Compound; Space group; Method; Result
AlIn2GaO6; R3, rhombohedral; PBEsol; "unit cell volume (hexagonal axes) 319.4 Å³; number of atoms in the cell 30"
orthorhombic BaCu2Se2; -; r²SCAN; unit cell volume (Z = 4) 433.4 Å³
Sb4SeS; P3m1, trigonal; LDA; "unit cell volume 314.5 Å³; number of formula units Z 2; volume per atom 26.21 Å³"
SrRu2O4; I4_1md, tetragonal; r²SCAN; "unit cell volume 387.5 Å³; number of formula units Z 4"
NbVC2; R-3m, rhombohedral; PBEsol; "unit cell volume (hexagonal axes) 119.1 Å³; number of formula units Z 3; volume per atom 9.926 Å³"
TaSi3C2Ge2; P3m1; GFN1-xTB (tight binding); "unit cell volume 122.8 Å³; number of formula units Z 1; volume per atom 15.34 Å³"
Si2TeS3; Cm, monoclinic; r2SCAN+D3(BJ); "unit cell volume 333.6 Å³; number of formula units Z 2"
SrMgGa2Al; I-4m2, tetragonal; PET-OMAD-S (machine-learned potential); "unit cell volume 217.4 Å³; number of atoms in the cell 10"
VCdI4; C2/m, monoclinic; r2SCAN+D3(BJ); "unit cell volume 411.9 Å³; number of formula units Z 2"
K2SrZn2Se3S; Cm; r²SCAN; "unit cell volume 508.2 Å³; number of atoms in the cell 18"
ScNi2Si; P6_3/mmc, hexagonal; r2SCAN-L; unit cell volume (Z = 2) 109.7 Å³
Zn2PI; P3m1, trigonal; PBE+D3(BJ); "unit cell volume 101.1 Å³; number of formula units Z 1; volume per atom 25.28 Å³"
AgIn; P-6m2, hexagonal; RPBE; "unit cell volume 44.83 Å³; number of atoms in the cell 2"
Lu2CdO4; Fd-3m, cubic; r²SCAN; "unit cell volume 818.7 Å³; number of formula units Z 8; volume per atom 14.62 Å³"
Ti2SiGe; C2/m, monoclinic; MACE-MPA-0 (machine-learned potential); "unit cell volume 122.8 Å³; number of formula units Z 2; volume per atom 15.35 Å³"
CaCoNiB2; I-4m2, tetragonal; r²SCAN; unit cell volume (Z = 2) 122.5 Å³